Calculated properties

compound	space group	case	method	remark	result	expt.
BaFSbSe₂	P1̄, No. 2	-	r²SCAN+rVV10	-	theoretical band gap E_g 1.42 eV	-
BaCO₃	R3m, No. 160	+4.5% strain along [0001], no Poisson relaxation	GGA-PBEsol	-	strain energy E_s 3.095 meV per atom; σ (uniaxial, tension positive) 1.744 GPa	-
ZrBe₂ intermetallic	Fd3̄m, No. 227	-	r²SCAN	-	V/N 13.3 Å³ per atom	-
Si grown at 1200 °C and doped with Ga to 10^20.55 cm⁻³	-	-	VASP (PBEsol)	-	log₁₀ of the free-hole density n_h in cm⁻³ 20.55; acceptor level E_A 0.0362 eV; supersaturation Δμ 0.0969 eV	-
Cs₂CuNbTe₄ (cesium copper niobium telluride)	Fddd, No. 70	-	HSE	-	theoretical band gap E_g 1.85 eV	-
Ca₃Pt₂AuAs₃ (calcium platinum gold arsenide)	P6̄m2, No. 187	wavelength: 633, thickness: 10	r²SCAN+rVV10, from the optical spectrum	-	Drude plasma energy ħω_p 4.29 eV	-
K₂CrIr₃As₄ (potassium chromium iridium arsenide)	C222, No. 21	-	r²SCAN	-	total magnetic moment per atom 0.00 μB/atom	-
zircon-type CaCrO₄	-	-	PET-OMAD-S (machine-learned potential)	without LO-TO splitting	highest optical phonon frequency at Γ 924 1/cm	-
Li₂PdC₂ (lithium palladium carbide)	Immm, No. 71	-	r²SCAN	-	D_calc 3.45 g/cm3; energy above the convex hull of competing phases 160 meV per atom; cohesive energy E_c 4.54 eV atom⁻¹; density of states at the Fermi level 0.09 per eV per atom	-
ZrTaC₂ (zirconium tantalum carbide)	P4/mmm, No. 123	-	DFT-LDA	-	electronic density of states near the Fermi level (within about 0.2 eV) 0.281 states/eV per atom; average Fermi velocity 7.418 10⁵ m/s	-
N₄Si₂W	R3m, No. 160	-	r²SCAN	-	theoretical band gap E_g 2.14 eV	-
zinc-blende InP	F-43m	+1% biaxial strain in the (110) plane	GGA-PBEsol	-	theoretical minimum direct band gap 0.415 eV	unstrained InP (F-43m): band gap = 1.35 eV (300 K)
InMo₆S₈ Chevrel phase	-	-	r²SCAN, for the best-conducting or the mean polarisation	above a zero of ε1 at 0.38 eV that is too damped to count	energy of the lowest-lying plasmon mode for the most conducting or the mean polarization 21.97 eV	-
MgNi2Sb	Fm-3m	-	r²SCAN+rVV10	-	total magnetic moment per atom 0.00 μB/atom	-
Cs₂MnVF₆ (cesium manganese vanadium fluoride)	P6̄m2, No. 187	-	r²SCAN+U	-	largest site-resolved magnetic moment 4.26 μB; magnetic polarization J 0.00 T; ferromagnetic stabilization energy relative to the lowest competing magnetic order -23 meV per magnetic atom	-
CeLiOP	P4/nmm, No. 129	-	r²SCAN	-	V/N 16.1 Å³ per atom	-